Calculated properties

According to HSE06 + spin-orbit coupling, hole-type charge carriers in hexagonal sodium phosphide (space group P6₃/mmc) has a thermoelectric power at 300 K and a carrier density of 1e+18 cm⁻³ of 674 uV/K, a thermoelectric power at 300 K and a carrier density of 1e+19 cm⁻³ of 476 uV/K, a thermoelectric power at 300 K and a carrier density of 1e+20 cm⁻³ of 283 uV/K and a thermoelectric power at 300 K and a carrier density of 1e+21 cm⁻³ of 110 uV/K.
At the HSE06 + spin-orbit coupling level, hole-type charge carriers in HfZr₂Pd₄Sb₄ (space group I-42m) shows a thermoelectric power at 300 K and a carrier density of 1e+18 cm⁻³ of 502 uV/K, a thermoelectric power at 300 K and a carrier density of 1e+19 cm⁻³ of 313 uV/K, a thermoelectric power at 300 K and a carrier density of 1e+20 cm⁻³ of 172 uV/K and a thermoelectric power at 300 K and a carrier density of 1e+21 cm⁻³ of 65 uV/K.
According to HSE06 + spin-orbit coupling, hole-type charge carriers in KZn(BH₄)Cl₂ (space group P2₁/m) has a thermoelectric power at 300 K and a carrier density of 1e+18 cm⁻³ of 719 uV/K, a thermoelectric power at 300 K and a carrier density of 1e+19 cm⁻³ of 521 uV/K, a thermoelectric power at 300 K and a carrier density of 1e+20 cm⁻³ of 322 uV/K and a thermoelectric power at 300 K and a carrier density of 1e+21 cm⁻³ of 114 uV/K.
According to HSE06 + spin-orbit coupling, conduction electrons in SrBiO₃ (space group C2/c) has a thermoelectric power at 300 K and a carrier density of 1e+18 cm⁻³ of -428 uV/K, a thermoelectric power at 300 K and a carrier density of 1e+19 cm⁻³ of -239 uV/K, a thermoelectric power at 300 K and a carrier density of 1e+20 cm⁻³ of -87 uV/K and a thermoelectric power at 300 K and a carrier density of 1e+21 cm⁻³ of -32 uV/K.
According to r2SCAN + spin-orbit coupling, hole-type charge carriers in LaP₇ (space group P2₁/c) (remark: The undoped crystal's own electrons and holes change the coefficient by 10 μV/K or more up to 10¹⁹ per cm³ at 900 K, and the second set's often at heavier doping and lower temperature too. Those values hang on the gap, and on giving electrons and holes the same relaxation time. r2SCAN usually makes a gap too narrow. HSE06 gives these bands a gap of 1.43 eV) has a thermoelectric power at 300 K and a carrier density of 1e+18 cm⁻³ of 652 uV/K, a thermoelectric power at 300 K and a carrier density of 1e+19 cm⁻³ of 454 uV/K, a thermoelectric power at 300 K and a carrier density of 1e+20 cm⁻³ of 261 uV/K and a thermoelectric power at 300 K and a carrier density of 1e+21 cm⁻³ of 87 uV/K.
According to HSE06 + spin-orbit coupling, hole-type charge carriers in orthorhombic palladium diselenide (space group Pbca) has a thermoelectric power at 300 K and a carrier density of 1e+18 cm⁻³ of 508 uV/K, a thermoelectric power at 300 K and a carrier density of 1e+19 cm⁻³ of 312 uV/K, a thermoelectric power at 300 K and a carrier density of 1e+20 cm⁻³ of 128 uV/K and a thermoelectric power at 300 K and a carrier density of 1e+21 cm⁻³ of 24 uV/K.
At the HSE06 + spin-orbit coupling level, electrons in LaScGe2O7 (space group C2) shows a thermoelectric power at 300 K and a carrier density of 1e+18 cm⁻³ of -397 uV/K, a thermoelectric power at 300 K and a carrier density of 1e+19 cm⁻³ of -207 uV/K and a thermoelectric power at 300 K and a carrier density of 1e+20 cm⁻³ of -67 uV/K.
According to HSE06 + spin-orbit coupling, hole-type charge carriers in olivine-type CaYGaO₄ has a thermoelectric power at 300 K and a carrier density of 1e+18 cm⁻³ of 723 uV/K, a thermoelectric power at 300 K and a carrier density of 1e+19 cm⁻³ of 525 uV/K, a thermoelectric power at 300 K and a carrier density of 1e+20 cm⁻³ of 330 uV/K and a thermoelectric power at 300 K and a carrier density of 1e+21 cm⁻³ of 142 uV/K.
At the r2SCAN + spin-orbit coupling level, hole-type charge carriers in MgHgO₂ (space group C2/c) shows a thermoelectric power at 300 K and a carrier density of 1e+18 cm⁻³ of 627 uV/K, a thermoelectric power at 300 K and a carrier density of 1e+19 cm⁻³ of 429 uV/K, a thermoelectric power at 300 K and a carrier density of 1e+20 cm⁻³ of 235 uV/K and a thermoelectric power at 300 K and a carrier density of 1e+21 cm⁻³ of 82 uV/K.
According to HSE06 + spin-orbit coupling, hole-type charge carriers in LaTiAsO₂ (space group Cmcm) has a thermoelectric power at 300 K and a carrier density of 1e+18 cm⁻³ of -1 uV/K, a thermoelectric power at 300 K and a carrier density of 1e+19 cm⁻³ of 139 uV/K and a thermoelectric power at 300 K and a carrier density of 1e+20 cm⁻³ of 44 uV/K.
At the r2SCAN+U + spin-orbit coupling level, hole-type charge carriers in Ba₂Ni₃O₈ (space group C2/m) (remark: The undoped crystal's own electrons and holes change the coefficient by 10 μV/K or more up to 10¹⁸ per cm³ at 600 K and up to 10¹⁹ at 900 K, and the second set's often at heavier doping and lower temperature too. Those values hang on the gap, and on giving electrons and holes the same relaxation time. HSE06 gives these bands a gap of 2.23 eV) shows a thermoelectric power at 300 K and a carrier density of 1e+18 cm⁻³ of 704 uV/K, a thermoelectric power at 300 K and a carrier density of 1e+19 cm⁻³ of 506 uV/K, a thermoelectric power at 300 K and a carrier density of 1e+20 cm⁻³ of 308 uV/K and a thermoelectric power at 300 K and a carrier density of 1e+21 cm⁻³ of 118 uV/K.
At the r2SCAN + spin-orbit coupling level, hole-type charge carriers in Rb₂SrCr₂O₈ (space group R-3m) shows a thermoelectric power at 300 K and a carrier density of 1e+18 cm⁻³ of 693 uV/K, a thermoelectric power at 300 K and a carrier density of 1e+19 cm⁻³ of 495 uV/K, a thermoelectric power at 300 K and a carrier density of 1e+20 cm⁻³ of 299 uV/K and a thermoelectric power at 300 K and a carrier density of 1e+21 cm⁻³ of 122 uV/K.
At the HSE06 + spin-orbit coupling level, electrons in SrBe3O4 (space group P-62c) shows a thermoelectric power at 300 K and a carrier density of 1e+18 cm⁻³ of -402 uV/K, a thermoelectric power at 300 K and a carrier density of 1e+19 cm⁻³ of -211 uV/K and a thermoelectric power at 300 K and a carrier density of 1e+20 cm⁻³ of -68 uV/K.
At the HSE06 + spin-orbit coupling level, holes in ceria (CeO2) (space group Fm-3m) shows a thermoelectric power at 300 K and a carrier density of 1e+18 cm⁻³ of 753 uV/K, a thermoelectric power at 300 K and a carrier density of 1e+19 cm⁻³ of 555 uV/K, a thermoelectric power at 300 K and a carrier density of 1e+20 cm⁻³ of 358 uV/K and a thermoelectric power at 300 K and a carrier density of 1e+21 cm⁻³ of 172 uV/K.
At the r2SCAN + spin-orbit coupling level, hole-type charge carriers in rock-salt yttrium antimonide (remark: The undoped crystal's own electrons and holes change the coefficient by 10 μV/K or more up to 10²¹ per cm³ at 300 K, up to 10²¹ at 600 K and up to 10²¹ at 900 K, and the second set's often at heavier doping and lower temperature too. Those values, of which some even have their sign reversed, hang on the overlap, and on giving electrons and holes the same relaxation time. r2SCAN can close a real gap. HSE06 gives these bands no gap) shows a thermoelectric power at 300 K and a carrier density of 1e+18 cm⁻³ of -8 uV/K, a thermoelectric power at 300 K and a carrier density of 1e+19 cm⁻³ of -8 uV/K, a thermoelectric power at 300 K and a carrier density of 1e+20 cm⁻³ of -8 uV/K and a thermoelectric power at 300 K and a carrier density of 1e+21 cm⁻³ of 5 uV/K.
At the r2SCAN + spin-orbit coupling level, conduction electrons in petedunnite (CaZnSi₂O₆) (space group C2/c) shows a thermoelectric power at 300 K and a carrier density of 1e+18 cm⁻³ of -382 uV/K, a thermoelectric power at 300 K and a carrier density of 1e+19 cm⁻³ of -194 uV/K and a thermoelectric power at 300 K and a carrier density of 1e+20 cm⁻³ of -59 uV/K.
According to HSE06 + spin-orbit coupling, hole-type charge carriers in Na₂U₂SiO₈F₂ (space group I4₁/amd) has a thermoelectric power at 300 K and a carrier density of 1e+18 cm⁻³ of 564 uV/K, a thermoelectric power at 300 K and a carrier density of 1e+19 cm⁻³ of 368 uV/K, a thermoelectric power at 300 K and a carrier density of 1e+20 cm⁻³ of 192 uV/K and a thermoelectric power at 300 K and a carrier density of 1e+21 cm⁻³ of 77 uV/K.
According to HSE06 + spin-orbit coupling, hole-type charge carriers in Sr₂BN₂Cl (space group Pnma) has a thermoelectric power at 300 K and a carrier density of 1e+18 cm⁻³ of 684 uV/K, a thermoelectric power at 300 K and a carrier density of 1e+19 cm⁻³ of 486 uV/K, a thermoelectric power at 300 K and a carrier density of 1e+20 cm⁻³ of 291 uV/K and a thermoelectric power at 300 K and a carrier density of 1e+21 cm⁻³ of 112 uV/K.
According to HSE06 + spin-orbit coupling, hole-type charge carriers in LiBaGe₂ (space group Pnma) has a thermoelectric power at 300 K and a carrier density of 1e+18 cm⁻³ of 1 uV/K, a thermoelectric power at 300 K and a carrier density of 1e+19 cm⁻³ of 1 uV/K, a thermoelectric power at 300 K and a carrier density of 1e+20 cm⁻³ of 0 uV/K and a thermoelectric power at 300 K and a carrier density of 1e+21 cm⁻³ of -1 uV/K.
According to r2SCAN + spin-orbit coupling, hole-type charge carriers in HfRhBi (space group F-43m) (remark: The undoped crystal's own electrons and holes change the coefficient by 10 μV/K or more up to 10¹⁸ per cm³ at 600 K and up to 10¹⁹ at 900 K, and the second set's often at heavier doping and lower temperature too. Those values hang on the gap, and on giving electrons and holes the same relaxation time. HSE06 gives these bands a gap of 0.76 eV) has a thermoelectric power at 300 K and a carrier density of 1e+18 cm⁻³ of 511 uV/K, a thermoelectric power at 300 K and a carrier density of 1e+19 cm⁻³ of 316 uV/K, a thermoelectric power at 300 K and a carrier density of 1e+20 cm⁻³ of 143 uV/K and a thermoelectric power at 300 K and a carrier density of 1e+21 cm⁻³ of 45 uV/K.
At the r2SCAN + spin-orbit coupling level, conduction electrons in Ba₂H₃Br (space group P-3m1) shows a thermoelectric power at 300 K and a carrier density of 1e+18 cm⁻³ of -526 uV/K, a thermoelectric power at 300 K and a carrier density of 1e+19 cm⁻³ of -329 uV/K, a thermoelectric power at 300 K and a carrier density of 1e+20 cm⁻³ of -148 uV/K and a thermoelectric power at 300 K and a carrier density of 1e+21 cm⁻³ of -43 uV/K.
According to HSE06 + spin-orbit coupling, holes in YAsSe (space group Pnma) has a thermoelectric power at 300 K and a carrier density of 1e+18 cm⁻³ of 48 uV/K, a thermoelectric power at 300 K and a carrier density of 1e+19 cm⁻³ of 150 uV/K and a thermoelectric power at 300 K and a carrier density of 1e+20 cm⁻³ of 27 uV/K.
At the HSE06 + spin-orbit coupling level, hole-type charge carriers in aluminum selenide (space group Cc) shows a thermoelectric power at 300 K and a carrier density of 1e+18 cm⁻³ of 608 uV/K, a thermoelectric power at 300 K and a carrier density of 1e+19 cm⁻³ of 410 uV/K, a thermoelectric power at 300 K and a carrier density of 1e+20 cm⁻³ of 218 uV/K and a thermoelectric power at 300 K and a carrier density of 1e+21 cm⁻³ of 66 uV/K.
According to HSE06 hybrid DFT, conduction electrons in neodymium niobate (space group C2/c) has a thermoelectric power at 300 K and a carrier density of 1e+18 cm⁻³ of -559 uV/K, a thermoelectric power at 300 K and a carrier density of 1e+19 cm⁻³ of -364 uV/K, a thermoelectric power at 300 K and a carrier density of 1e+20 cm⁻³ of -197 uV/K and a thermoelectric power at 300 K and a carrier density of 1e+21 cm⁻³ of -92 uV/K.